Y2Sc4O9 (P6_3cm, No. 185) by DFT-r2SCAN → shear modulus 75 GPa, Young's modulus 194 GPa
Zn3CoAl8O16 (P-4m2, No. 115) by r2SCAN+U → shear modulus 107 GPa, Young's modulus 276 GPa, Poisson ratio 0.28, density 4.57 g/cm³, hydrostatic bulk modulus 212 GPa, universal anisotropy index 0.75
Ba3As2S8 (R-3m, No. 166) by r2SCAN+rVV10 → shear modulus 20.3 GPa, Young's modulus 52.6 GPa, Poisson ratio 0.30, density 3.97 g/cm³, hydrostatic bulk modulus 43.2 GPa, universal anisotropy index 0.55
Ba5V3O12F apatite by DFT-r2SCAN → shear modulus 28.0 GPa, Young's modulus 73.6 GPa, Poisson ratio 0.31, density 4.69 g/cm³, hydrostatic bulk modulus 65.6 GPa, universal anisotropy index 0.06
TlAu2InTe4 (I222, No. 23) by DFT-r2SCAN → shear modulus 10 GPa, Young's modulus 24 GPa
Sc4ZrPd (P4/mmm, No. 123) by DFT-r2SCAN → shear modulus 34.6 GPa, Young's modulus 89.5 GPa, Poisson ratio 0.29, density 4.72 g/cm³, hydrostatic bulk modulus 71.7 GPa, universal anisotropy index 0.52
MnPtCr2O8 (Cmmm, No. 65) by r2SCAN+U → shear modulus 104 GPa, Young's modulus 273 GPa, Poisson ratio 0.31, density 6.80 g/cm³, hydrostatic bulk modulus 240 GPa, universal anisotropy index 3.1
V2P (Pnma) by DFT-r2SCAN → shear modulus 114 GPa, Young's modulus 291 GPa, Poisson ratio 0.28, density 5.86 g/cm³, hydrostatic bulk modulus 219 GPa, universal anisotropy index 0.26
C14 Laves phase TiFe2 by DFT-r2SCAN → shear modulus 87 GPa, Young's modulus 218 GPa
V7B4C4 (Immm, No. 71) by DFT-r2SCAN → shear modulus 223 GPa, Young's modulus 535 GPa, Poisson ratio 0.20, density 5.67 g/cm³, hydrostatic bulk modulus 299 GPa, universal anisotropy index 0.09
CuAuF6 (R-3, No. 148) by DFT-r2SCAN → shear modulus 23.9 GPa, Young's modulus 54.6 GPa, Poisson ratio 0.14, density 5.96 g/cm³, hydrostatic bulk modulus 20.3 GPa, universal anisotropy index 4.9
SrPd2Zn3 (P6/mmm, No. 191) by DFT-r2SCAN → shear modulus 36 GPa, Young's modulus 96 GPa